At the r2SCAN+rVV10 level, a neutral Cd vacancy in PbCdSTe [Pmm2] (32-atom cell) (remark: doubtful: a reported test of magnetic order or of stability may not show what is said of it) shows a largest shift of a host atom of 1.134 Å.
According to DFT (r2SCAN), the Oᵢ[0] defect in Ir₂HgO₆ [P-31m] (supercell of 27 atoms) has a largest shift of a host atom of 0.773 Å.
At the DFT (r2SCAN) level, a neutral H interstitial in VNi14Ga [P4/mmm] (32-atom cell) (remark: doubtful) shows a largest shift of a host atom of 0.037 Å.
According to DFT (r2SCAN), a neutral Li interstitial in BaSrAl4O8 [Imm2] (28-atom cell) has a largest shift of a host atom of 0.439 Å.